Q: What does r²SCAN give for Cs<sub>2</sub>CuSbSe<sub>4</sub> in Fddd, orthorhombic?
A: The net magnetic moment per f.u. is 0.00 μ_B.

Q: What does r²SCAN+rVV10 give for Fe3Te2 in Ibam?
A: The net magnetic moment per f.u. is 0.00 μ_B.

Q: What does r²SCAN+rVV10 give for CH<sub>3</sub>NH<sub>3</sub>F in R3m, rhombohedral?
A: The net magnetic moment per f.u. is 0.00 μ_B.

Q: What does r²SCAN+U give for ZnFeRhO<sub>4</sub> in Imma, orthorhombic?
A: The net magnetic moment per f.u. is 0.00 μ_B.

Task: estimate the r²SCAN result for LiTmCuF<sub>6</sub> in P312, trigonal (remark: 4f moments left out; the magnetic order is undecided).
Answer: net magnetic moment per f.u. 1.00 μ_B

Q: What does r²SCAN+rVV10 give for RbClF<sub>2</sub> in R-3m, rhombohedral?
A: The net magnetic moment per f.u. is 0.00 μ_B.

Task: estimate the r²SCAN result for Ca3Ga2N4 in C2/c.
Answer: net magnetic moment per f.u. 0.00 μ_B

Q: What does r²SCAN give for Sc2FeH2 in I4/mmm?
A: The net magnetic moment per f.u. is 0.00 μ_B.